Computed values

the barium zinc oxide Ba$_2$ZnO$_3$ [Immm, No. 71] was studied in HSE, where its conventional cell volume equals 210.2 Å³ and its number of formula units Z equals 2.

Within r²SCAN, Cu$_2$GeS$_2$Te [Imm2, No. 44] is found to have a volume of the unit cell of 250.4 Å³, a number of formula units Z of 2 and a volume per atom of 20.86 Å³.

Within r²SCAN, CeTiGe2 [P21/m] is found to have a volume of the conventional unit cell (8 atoms) of 168.5 Å³.

Within r²SCAN, Ba3PtZrSe2S4 [P21/c] is found to have a volume of the conventional unit cell of 1217 Å³ and a number of atoms in the cell of 44.